U₂OsC₂ (space group I4/mmm, #139); r2SCAN; unscreened plasma energy of free electrons: 2.61 eV; least unscreened plasma energy over polarisations: 0.63 eV; lowest plasmon: 17.26 eV; sunlight absorbed by an opaque piece: 42 %; daylight through a 10 nm film: 20 %; width of hyperbolic range: 0.00 eV
NiRh₃Pt₄ (space group I4/mmm, #139); r2SCAN; unscreened plasma energy of free electrons: 6.27 eV; least unscreened plasma energy over polarisations: 5.81 eV; plasmonic quality −ε1/ε2 at 633 nm: 0.86; sunlight absorbed by an opaque piece: 21 %; daylight through a 10 nm film: 14 %; width of hyperbolic range: 0.00 eV
Pd₂AuO₄ (space group I4₁/a, #88); r2SCAN; unscreened plasma energy of free electrons: 2.91 eV; least unscreened plasma energy over polarisations: 0.44 eV; sunlight absorbed by an opaque piece: 61 %; daylight through a 10 nm film: 39 %; width of hyperbolic range: 0.39 eV; mean interband ε2 from 800 to 2500 nm: 8.2
Mg₂Ir₂AgZn₅ (space group P4/mbm, #127); r2SCAN; unscreened plasma energy of free electrons: 3.71 eV; least unscreened plasma energy over polarisations: 3.15 eV; lowest plasmon: 14.05 eV; plasmonic quality −ε1/ε2 at 633 nm: 0.42; sunlight absorbed by an opaque piece: 36 %; daylight through a 10 nm film: 30 %
Ba₂MgNiIn₆ (space group R3̄m, #166); r2SCAN; unscreened plasma energy of free electrons: 3.21 eV; least unscreened plasma energy over polarisations: 2.83 eV; lowest plasmon: 10.25 eV; plasmonic quality −ε1/ε2 at 633 nm: 0.60; sunlight absorbed by an opaque piece: 37 %; daylight through a 10 nm film: 23 %
BaCaIr2N2 (space group P-4m2); r2SCAN; unscreened plasma energy of free electrons: 5.36 eV; least unscreened plasma energy over polarisations: 1.28 eV; lowest plasmon: 11.82 eV; plasmonic quality −ε1/ε2 at 633 nm: 0.39; sunlight absorbed by an opaque piece: 42 %
MgHf₂Ti (space group P4/mmm, #123); r2SCAN; unscreened plasma energy of free electrons: 3.45 eV; least unscreened plasma energy over polarisations: 2.83 eV; lowest plasmon: 15.58 eV; plasmonic quality −ε1/ε2 at 633 nm: 0.20; sunlight absorbed by an opaque piece: 39 %; daylight through a 10 nm film: 19 %
Mg7Pd2Ag (space group P3m1); r2SCAN; unscreened plasma energy of free electrons: 6.16 eV; least unscreened plasma energy over polarisations: 5.60 eV; lowest plasmon: 8.79 eV; plasmonic quality −ε1/ε2 at 633 nm: 2.9; sunlight absorbed by an opaque piece: 18 %; daylight through a 10 nm film: 43 %
Ta₃Mo (space group Cmmm, #65); r2SCAN; unscreened plasma energy of free electrons: 7.10 eV; least unscreened plasma energy over polarisations: 6.45 eV; lowest plasmon: 22.83 eV; plasmonic quality −ε1/ε2 at 633 nm: 0.13; sunlight absorbed by an opaque piece: 35 %; daylight through a 10 nm film: 27 %
Mn₄Co₃Pt (space group Pmmm, #47); r2SCAN; unscreened plasma energy of free electrons: 4.57 eV; least unscreened plasma energy over polarisations: 4.43 eV; lowest plasmon: 14.14 eV; sunlight absorbed by an opaque piece: 44 %; daylight through a 10 nm film: 23 %; width of hyperbolic range: 0.00 eV
BaPd₂Ga₃ (space group Cmcm, #63); r2SCAN; unscreened plasma energy of free electrons: 3.69 eV; least unscreened plasma energy over polarisations: 3.63 eV; lowest plasmon: 11.86 eV; plasmonic quality −ε1/ε2 at 633 nm: 0.15; sunlight absorbed by an opaque piece: 41 %; daylight through a 10 nm film: 27 %
DyNiZn (space group P6̄2m, #189); r2SCAN; unscreened plasma energy of free electrons: 3.89 eV; least unscreened plasma energy over polarisations: 3.31 eV; lowest plasmon: 14.45 eV; plasmonic quality −ε1/ε2 at 633 nm: 0.23; sunlight absorbed by an opaque piece: 36 %; daylight through a 10 nm film: 25 %
TaFeCoNi (space group Pmmm, #47); r2SCAN; unscreened plasma energy of free electrons: 3.83 eV; least unscreened plasma energy over polarisations: 3.71 eV; lowest plasmon: 16.91 eV; sunlight absorbed by an opaque piece: 41 %; daylight through a 10 nm film: 10 %; width of hyperbolic range: 0.00 eV
Fe₂TaIn (space group Fm3̄m, #225); r2SCAN; unscreened plasma energy of free electrons: 3.10 eV; lowest plasmon: 16.23 eV; sunlight absorbed by an opaque piece: 46 %; daylight through a 10 nm film: 29 %; mean interband ε2 from 800 to 2500 nm: 34
Ti₅Al₂C₂N (space group R3̄m, #166); r2SCAN; unscreened plasma energy of free electrons: 3.02 eV; least unscreened plasma energy over polarisations: 1.96 eV; lowest plasmon: 16.83 eV; sunlight absorbed by an opaque piece: 48 %; daylight through a 10 nm film: 24 %; width of hyperbolic range: 0.00 eV
Ti₂GeC (space group R3̄m, #166); r2SCAN; unscreened plasma energy of free electrons: 4.58 eV; least unscreened plasma energy over polarisations: 3.75 eV; lowest plasmon: 17.02 eV; sunlight absorbed by an opaque piece: 46 %; daylight through a 10 nm film: 23 %; width of hyperbolic range: 0.00 eV
LaPd5P2 (space group Immm); r2SCAN; unscreened plasma energy of free electrons: 3.16 eV; least unscreened plasma energy over polarisations: 3.06 eV; lowest plasmon: 13.99 eV; plasmonic quality −ε1/ε2 at 633 nm: 0.01; sunlight absorbed by an opaque piece: 47 %; daylight through a 10 nm film: 35 %
NiPd₂Ge₄ (space group R3̄m, #166); r2SCAN; unscreened plasma energy of free electrons: 6.23 eV; least unscreened plasma energy over polarisations: 4.35 eV; lowest plasmon: 16.72 eV; plasmonic quality −ε1/ε2 at 633 nm: 0.27; sunlight absorbed by an opaque piece: 34 %; daylight through a 10 nm film: 22 %
Sr₃Au₂Ga₉ (space group Immm, #71); r2SCAN; unscreened plasma energy of free electrons: 4.09 eV; least unscreened plasma energy over polarisations: 3.78 eV; lowest plasmon: 12.73 eV; plasmonic quality −ε1/ε2 at 633 nm: 0.11; sunlight absorbed by an opaque piece: 35 %; daylight through a 10 nm film: 17 %
Ti4CO5 (space group C2/m); r2SCAN+U; unscreened plasma energy of free electrons: 2.56 eV; least unscreened plasma energy over polarisations: 1.04 eV; lowest plasmon: 12.36 eV; sunlight absorbed by an opaque piece: 66 %; daylight through a 10 nm film: 74 %; width of hyperbolic range: 0.22 eV
CeMnNi₄ (space group F4̄3m, #216); r2SCAN; unscreened plasma energy of free electrons: 1.93 eV; lowest plasmon: 10.26 eV; plasmonic quality −ε1/ε2 at 633 nm: 0.20; sunlight absorbed by an opaque piece: 37 %; daylight through a 10 nm film: 17 %; mean interband ε2 from 800 to 2500 nm: 52
RhPtAuIn (space group F4̄3m, #216); r2SCAN; unscreened plasma energy of free electrons: 5.09 eV; plasmonic quality −ε1/ε2 at 633 nm: 0.15; sunlight absorbed by an opaque piece: 41 %; daylight through a 10 nm film: 26 %; mean interband ε2 from 800 to 2500 nm: 30
KTlAgCl4 (space group Cmcm); r2SCAN+rVV10; unscreened plasma energy of free electrons: 1.81 eV; least unscreened plasma energy over polarisations: 0.40 eV; lowest plasmon: 1.71 eV; width of clear window above plasmon: 3.18 eV; sunlight absorbed by an opaque piece: 70 %; daylight through a 10 nm film: 91 %
Ca12Pd6Bi (space group Im-3); r2SCAN; unscreened plasma energy of free electrons: 2.03 eV; lowest plasmon: 10.05 eV; plasmonic quality −ε1/ε2 at 633 nm: 0.05; sunlight absorbed by an opaque piece: 45 %; daylight through a 10 nm film: 37 %; mean interband ε2 from 800 to 2500 nm: 32